DFT results

When Fm-3m Au(111) on P2/c NiWO4(010) is calculated with r2SCAN+rVV10 with HSE06 band edges (remark: this method failed a lab check: a barrier's change between two metals on one substrate), the n-type Schottky barrier height is 1.44 eV and the p-type Schottky barrier height is 2.44 eV.

When InSmBa₂S₅ (Cmc2₁, no. 36) is calculated with r2SCAN+rVV10 (remark: 4f levels left out), the distance to the convex hull is 7 meV atom⁻¹ and the D_calc is 4.80 g/cm^3.

We ran r2SCAN+rVV10 on Bi₄RuI₂ (I4/m, no. 87) and found that its n(I 5p) per atom summed over filled states is 5.3 and its VBM-referenced center of mass of the occupied I 5p partial DOS is -2.33 eV.

We ran r2SCAN meta-GGA on Sc3Mg3Pd2 (P-62m) and found that its volume per atom is 20.6 Å³ per atom.

When amorphous As23Ge5Se72 is calculated with r2SCAN with HSE06's shift (remark: a learned potential made the glass; this method failed a lab check: Tauc gap, between like materials), the calculated optical band gap (Tauc) is 1.576 eV.

We ran RPA on AlB2-type ZrB₂ (P6/mmm, no. 191) (geometry optimized with r2SCAN) (remark: from hcp Zr) and found that its enthalpy of formation is -1.06 eV per atom. Experiment gives it a formation enthalpy of -322.6 kJ/mol (C32, 298 K).

We ran r2SCAN meta-GGA on La2Ir3AgSb4 (P-4m2) and found that its Vzz(La) is -2.53 ×10²¹ V/m², its electric field gradient asymmetry η at the lanthanum nucleus is 0.07, its absolute value of the nuclear quadrupole coupling constant of lanthanum is 12.6 MHz, its highest ν_NQR(La) is 2.70 MHz, its Vzz(Ag) is -1.62 ×10²¹ V/m² and its electric field gradient asymmetry η at the silver nucleus is 0.00.

We ran r2SCAN meta-GGA on BaSrMgAg (F-43m) and found that its real part of the dielectric function at 633 nm is 2.4 and its ε″(633 nm) is 6.8.